Calculated properties

At the r2SCAN+rVV10 level, C12H6F6N2O (space group C2/c) shows a minimum C–H interatomic distance of 1.08 angstrom, a minimum C–N interatomic distance of 1.32 angstrom, a minimum C–F interatomic distance of 1.34 angstrom and a minimum C–O interatomic distance of 1.37 angstrom.

At the DFT-r2SCAN level, Ca2PdSi2 (space group C2/m) shows a closest Si–Si contact distance of 2.41 angstrom, a minimum Pd–Si interatomic distance of 2.52 angstrom and a minimum Ca–Si interatomic distance of 3.03 angstrom.

According to r2SCAN+rVV10, C9H5ClN2O2 (space group P-1) has a minimum C–H interatomic distance of 1.08 angstrom, a minimum C–N interatomic distance of 1.30 angstrom, a closest C–C contact distance of 1.35 angstrom, a minimum C–O interatomic distance of 1.35 angstrom and a minimum C–Cl interatomic distance of 1.73 angstrom.

According to DFT-r2SCAN, Ca₂Ni₃Si₅ (space group No. 72) has a minimum Ni–Si interatomic distance of 2.31 angstrom and a minimum Ca–Si interatomic distance of 2.88 angstrom.